crystal, space group, functional, result
Sc3Ru2Si, "P4/mmm, tetragonal", optPBE-vdW, volume of the conventional unit cell 101.8 Å³; number of formula units Z 1
HfAu, P4/nmm, HSEsol, conventional cell volume (4 atoms) 75.44 Å³; volume per atom 18.86 Å³
Li2Si, "R-3m, rhombohedral", DFT-PBEsol, "unit cell volume (hexagonal axes, 18 atoms) 299.4 Å³; volume per atom 16.63 Å³"
CrIr2O7, P-1, r2SCAN+rVV10, unit cell volume 203.2 Å³; number of formula units Z 2; volume per atom 10.16 Å³
trigonal Se, P3121, r2SCAN+D3(BJ), volume of the conventional unit cell (3 atoms) 81.04 Å³
Fe4Ni5, "I4/mmm, tetragonal", DFT-r2SCAN, unit cell volume 201.2 Å³; number of formula units Z 2
YZr2Co4Zn, R-3m, DFT-r2SCAN, "volume of the unit cell (hexagonal axes, 24 atoms) 376.9 Å³"
V6RhGa, "Pm-3, cubic", DFT-r2SCAN, cell volume V (8 atoms) 107.0 Å³